crystal & symmetry & system & theory & remark & result \\
\hline
Cs$_2$PdS$_2$ & Immm & - & PBEsol+DMFT & - & largest lasting moment of a d shell in the paramagnet 0.031 μB; largest instantaneous moment of a d shell 0.789 μB \\
Fe$_2$OY & Imma & under uniaxial strain of -1.5% in the [010] direction & PBEsol+DMFT & doubtful: the result may have an error that comes from the set-up or the analysis & largest lasting moment of a d shell in the paramagnet 1.189 μB; largest instantaneous moment of a d shell 2.005 μB; mass enhancement of the quasiparticles 2.732 \\
NiV & P4/mmm & under uniaxial strain of +1% in the [001] direction & PBEsol+DMFT & - & largest lasting moment of a d shell in the paramagnet 0.253 μB; largest instantaneous moment of a d shell 1.911 μB; mass enhancement of the quasiparticles 1.402 \\
Ti6Ga2C & Fm-3m & - & PBEsol+DMFT & - & largest lasting moment of a d shell in the paramagnet 0.271 μB; largest instantaneous moment of a d shell 1.631 μB; mass enhancement of the quasiparticles 1.240 \\
As$_6$Ba$_3$Ir$_3$NiRu$_2$ & F222 & -1.2% equibiaxial strain in (100) & PBEsol+DMFT & - & largest lasting moment of a d shell in the paramagnet 0.113 μB; largest instantaneous moment of a d shell 1.462 μB; mass enhancement of the quasiparticles 1.075 \\
CaCl$_6$Cu & R$\bar{3}$ & - & PBEsol+DMFT & - & largest lasting moment of a d shell in the paramagnet 0.040 μB; largest instantaneous moment of a d shell 0.461 μB; mass enhancement of the quasiparticles 1.006 \\
F$_5$FeRb$_2$ & P4/mmm & under uniaxial strain of -3% in the [001] direction & PBEsol+DMFT & - & largest lasting moment of a d shell in the paramagnet 4.790 μB; largest instantaneous moment of a d shell 4.809 μB \\
Ca2Ni4AgSb3 & P-4m2 & - & PBEsol+DMFT & - & largest lasting moment of a d shell in the paramagnet 0.110 μB; largest instantaneous moment of a d shell 0.957 μB; mass enhancement of the quasiparticles 1.335 \\
CoSmY & Immm & +1% biaxial strain in (100), no Poisson relaxation & PBEsol+DMFT & - & largest lasting moment of a d shell in the paramagnet 0.167 μB; largest instantaneous moment of a d shell 1.426 μB; mass enhancement of the quasiparticles 1.158 \\
MnMoP2 & P63/mmc & neutral P vacancy, 32-atom cell & PBEsol+DMFT & - & largest lasting moment of a d shell in the paramagnet 2.113 μB; largest instantaneous moment of a d shell 2.623 μB \\
Cu$_2$LaO$_4$ & I4$_1$/a & Cd atom occupying a Cu lattice site (Cd$_{Cu}$), 1/8 substitution & PBEsol+DMFT & doubtful: the cells may differ in a second way, such as a distortion that only some of them made, so their differences needn't come from the stated change & largest lasting moment of a d shell in the paramagnet 0.705 μB; largest instantaneous moment of a d shell 0.910 μB \\
CuO$_6$PbPt$_2$ & Cmmm & in the unit cell of PbPdPt$_2$O$_6$ & PBEsol+DMFT & - & largest lasting moment of a d shell in the paramagnet 0.848 μB; largest instantaneous moment of a d shell 0.958 μB \\
Ti2WMoS2Se6 & Pmm2 & +2% biaxial strain in the (010) plane, other dimensions held & PBEsol+DMFT & - & largest lasting moment of a d shell in the paramagnet 0.286 μB; largest instantaneous moment of a d shell 1.779 μB; mass enhancement of the quasiparticles 1.103 \\
CaMnSb$_2$ & P4/nmm & +3% equibiaxial strain in (001) & PBEsol+DMFT & - & largest lasting moment of a d shell in the paramagnet 4.669 μB; largest instantaneous moment of a d shell 4.707 μB \\
CrNbTe$_5$(100) slab & P2$_1$/m & 8.8 Å slab & PBEsol+DMFT & - & largest lasting moment of a d shell in the paramagnet 2.477 μB; largest instantaneous moment of a d shell 2.951 μB \\
MoNb$_2$Se$_8$W & P3m1 & vanadium atom occupying a Nb lattice site (site 1 of 2), 1/8 substitution & PBEsol+DMFT & - & largest lasting moment of a d shell in the paramagnet 1.024 μB; largest instantaneous moment of a d shell 2.024 μB \\
La2TiNbGe2 & P-4m2 & - & PBEsol+DMFT & - & largest lasting moment of a d shell in the paramagnet 0.200 μB; largest instantaneous moment of a d shell 1.761 μB; mass enhancement of the quasiparticles 1.077 \\
1T-cobalt diselenide & - & - & PBEsol+DMFT & - & largest lasting moment of a d shell in the paramagnet 0.126 μB; largest instantaneous moment of a d shell 1.362 μB; mass enhancement of the quasiparticles 1.189 \\
LaRuAl & C2/m & - & PBEsol+DMFT & - & largest lasting moment of a d shell in the paramagnet 0.078 μB; largest instantaneous moment of a d shell 1.451 μB; mass enhancement of the quasiparticles 1.074 \\
Ta2ZrV2N5 & P3m1 & on the lattice of Ta2NbV2N5 & PBEsol+DMFT & - & largest lasting moment of a d shell in the paramagnet 0.082 μB; largest instantaneous moment of a d shell 1.679 μB; mass enhancement of the quasiparticles 1.068 \\
Co$_4$Fe$_2$MnPt$_2$ & P3m1 & - & PBEsol+DMFT & - & largest lasting moment of a d shell in the paramagnet 2.703 μB; largest instantaneous moment of a d shell 3.119 μB \\
CaORu$_2$S$_5$ & Cm & - & PBEsol+DMFT & - & largest lasting moment of a d shell in the paramagnet 0.142 μB; largest instantaneous moment of a d shell 1.425 μB; mass enhancement of the quasiparticles 1.153 \\
Pt4NiAlCo4 & Cmmm & - & PBEsol+DMFT & - & largest lasting moment of a d shell in the paramagnet 1.445 μB; largest instantaneous moment of a d shell 1.851 μB; mass enhancement of the quasiparticles 3.260 \\
δ′-niobium(III) nitride & P6$_3$/mmc & - & PBEsol+DMFT & - & largest lasting moment of a d shell in the paramagnet 0.035 μB; largest instantaneous moment of a d shell 1.565 μB; mass enhancement of the quasiparticles 1.074 \\
L10 MnPt & - & under uniaxial strain of +0.75% in the [100] direction & PBEsol+DMFT & - & largest lasting moment of a d shell in the paramagnet 3.773 μB; largest instantaneous moment of a d shell 3.902 μB \\
BiRhS & P2$_1$3 & under 3 GPa pressure & PBEsol+DMFT & - & largest lasting moment of a d shell in the paramagnet 0.000 μB; largest instantaneous moment of a d shell 1.168 μB \\
Ta$_2$O$_5$ (ditantalum pentoxide) & Pmmn & Cr atom occupying a Ta lattice site (Cr$_{Ta}$), 25% Cr substitution & PBEsol+DMFT & - & largest lasting moment of a d shell in the paramagnet 0.997 μB; largest instantaneous moment of a d shell 1.796 μB \\
ReMo₂TaSe₈ & No. 25 & neutral vacant selenium site (Va_Se) (next to 2 Mo and 1 Re), supercell of 24 atoms & PBEsol+DMFT & - & largest lasting moment of a d shell in the paramagnet 0.274 μB; largest instantaneous moment of a d shell 1.825 μB \\
Nb$_3$O$_8$W & Pm$\bar{3}$m & +2.4% [111] uniaxial strain, lateral dimensions fixed & PBEsol+DMFT & - & largest lasting moment of a d shell in the paramagnet 1.466 μB; largest instantaneous moment of a d shell 1.900 μB; mass enhancement of the quasiparticles 3.388 \\
GdMnSi & P4/nmm & +1% biaxial strain in the (100) plane, other dimensions held & PBEsol+DMFT & - & largest lasting moment of a d shell in the paramagnet 2.006 μB; largest instantaneous moment of a d shell 2.657 μB \\
cubic FeGaMn$_2$ & - & -1% equibiaxial strain in (001) & PBEsol+DMFT & - & largest lasting moment of a d shell in the paramagnet 2.898 μB; largest instantaneous moment of a d shell 3.223 μB \\
A15 AuNb$_3$ & - & -3% equibiaxial strain in (111) & PBEsol+DMFT & - & largest lasting moment of a d shell in the paramagnet 0.175 μB; largest instantaneous moment of a d shell 1.752 μB; mass enhancement of the quasiparticles 1.149 \\